First-principles data

- SrNi3Ga2 (P6/mmm): r²SCAN reflectivity at 450 nm 33 %, reflectivity at 550 nm 54 %, reflectivity at 633 nm 66 %, reflectivity at 650 nm 68 %
- hexagonal Nd₇Pt₃ (P6₃mc): r²SCAN reflectivity at 450 nm 57 %, reflectivity at 550 nm 58 %, reflectivity at 633 nm 60 %, reflectivity at 650 nm 60 %
- tetragonal GaNi₉Si₂ (P4/mmm): r²SCAN reflectivity at 450 nm 64 %, reflectivity at 550 nm 68 %, reflectivity at 633 nm 69 %, reflectivity at 650 nm 69 %
- tetragonal Al₆HfZr (I4mm): r²SCAN reflectivity at 450 nm 57 %, reflectivity at 550 nm 58 %, reflectivity at 633 nm 60 %, reflectivity at 650 nm 60 %
- orthorhombic Ca₃Ni₃Zn (Cmcm): r²SCAN reflectivity at 450 nm 52 %, reflectivity at 550 nm 51 %, reflectivity at 633 nm 53 %, reflectivity at 650 nm 54 %
- orthorhombic CuPdSrZn₂ (Imm2): r²SCAN reflectivity at 450 nm 59 %, reflectivity at 550 nm 66 %, reflectivity at 633 nm 73 %, reflectivity at 650 nm 73 %
- tetragonal AuPd₃Zn₄ (P4/mmm): r²SCAN reflectivity at 450 nm 48 %, reflectivity at 550 nm 61 %, reflectivity at 633 nm 74 %, reflectivity at 650 nm 77 %
- trigonal Ba₂InRh₄Sn (P3̄m1): r²SCAN reflectivity at 450 nm 43 %, reflectivity at 550 nm 44 %, reflectivity at 633 nm 48 %, reflectivity at 650 nm 49 %
- ZrIr2Zn (Fm-3m): r²SCAN reflectivity at 450 nm 48 %, reflectivity at 550 nm 44 %, reflectivity at 633 nm 63 %, reflectivity at 650 nm 64 %
- monoclinic AgGa₂La₈ (C2/m): r²SCAN reflectivity at 450 nm 64 %, reflectivity at 550 nm 65 %, reflectivity at 633 nm 65 %, reflectivity at 650 nm 65 %
- orthorhombic C₄Ta₃Y (Cmmm): r²SCAN reflectivity at 450 nm 38 %, reflectivity at 550 nm 31 %, reflectivity at 633 nm 31 %, reflectivity at 650 nm 32 %
- orthorhombic AlHf₂Ir₂ (Immm): r²SCAN reflectivity at 450 nm 40 %, reflectivity at 550 nm 39 %, reflectivity at 633 nm 53 %, reflectivity at 650 nm 54 %
- cubic Ba₂CaO₆Ru (Fm3̄m): r²SCAN reflectivity at 450 nm 29 %, reflectivity at 550 nm 23 %, reflectivity at 633 nm 26 %, reflectivity at 650 nm 25 %
- orthorhombic Al₄BaPt (Pmma): r²SCAN reflectivity at 450 nm 55 %, reflectivity at 550 nm 52 %, reflectivity at 633 nm 53 %, reflectivity at 650 nm 54 %
- Ca3Cu4Zn4 (I-43m): r²SCAN reflectivity at 450 nm 56 %, reflectivity at 550 nm 61 %, reflectivity at 633 nm 74 %, reflectivity at 650 nm 75 %
- tetragonal AlSb₃V₂ (P4̄m2): r²SCAN reflectivity at 450 nm 51 %, reflectivity at 550 nm 51 %, reflectivity at 633 nm 52 %, reflectivity at 650 nm 52 %
- monoclinic N₃S₂SeY₆ (C2/m): r²SCAN reflectivity at 450 nm 12 %, reflectivity at 550 nm 21 %, reflectivity at 633 nm 45 %, reflectivity at 650 nm 48 %
- orthorhombic AlAu₂Hf₂ (Cmmm): r²SCAN reflectivity at 450 nm 48 %, reflectivity at 550 nm 51 %, reflectivity at 633 nm 51 %, reflectivity at 650 nm 52 %
- rhombohedral Ba₂GaRh (R3m): r²SCAN+rVV10 reflectivity at 450 nm 45 %, reflectivity at 550 nm 53 %, reflectivity at 633 nm 45 %, reflectivity at 650 nm 46 %
- tetragonal AuInMgRh (P4mm): r²SCAN reflectivity at 450 nm 42 %, reflectivity at 550 nm 53 %, reflectivity at 633 nm 68 %, reflectivity at 650 nm 69 %
- orthorhombic LaNiPdY (Amm2): r²SCAN reflectivity at 450 nm 49 %, reflectivity at 550 nm 50 %, reflectivity at 633 nm 54 %, reflectivity at 650 nm 54 %
- Rh4Zn3Si (I4/mmm): r²SCAN reflectivity at 450 nm 50 %, reflectivity at 550 nm 50 %, reflectivity at 633 nm 48 %, reflectivity at 650 nm 49 %
- tetragonal Ag₄NiY₅ (P4/mmm): r²SCAN reflectivity at 450 nm 35 %, reflectivity at 550 nm 40 %, reflectivity at 633 nm 50 %, reflectivity at 650 nm 51 %
- monoclinic Ag₂Mg₈Ru (C2/m): r²SCAN reflectivity at 450 nm 68 %, reflectivity at 550 nm 67 %, reflectivity at 633 nm 68 %, reflectivity at 650 nm 68 %